Computed values

triclinic SrFe2(P2O7)2 in P-1
functional: r²SCAN+U
Curie temperature: 33 K
mean field temperature: 48 K
Curie Weiss temperature: -58 K
magnon bandwidth: 5.5 meV

CrRh2Pt in I-4m2
functional: r2SCAN
states at the Fermi level per eV per atom of its element (Cr 3d): 1.06
states at the Fermi level per eV per atom of its element (Rh 4d): 1.45
states at the Fermi level per eV per atom of its element (Pt 5d): 0.75

monoclinic Lu2Sc3S6 in C2/m
functional: r2SCAN
electrons per atom (filled shells, Lu 5d): 2.2
electrons per atom (filled shells, Lu 4f): 14
band centre from the Fermi level (filled shells, Lu 4f): -6.01 eV
electrons per atom (filled shells, Sc 3d): 1.8
electrons per atom (filled shells, S 3p): 4.7
band centre from the Fermi level (filled shells, S 3p): -5.02 eV

rhombohedral CuRhS2 in R-3m, holes
functional: HSE06 with spin–orbit coupling
Seebeck coefficient at 600 K (doping 1e+18 per cm³): 735 μV/K
Seebeck coefficient at 600 K (doping 1e+19 per cm³): 537 μV/K
Seebeck coefficient at 600 K (doping 1e+20 per cm³): 339 μV/K
Seebeck coefficient at 600 K (doping 1e+21 per cm³): 148 μV/K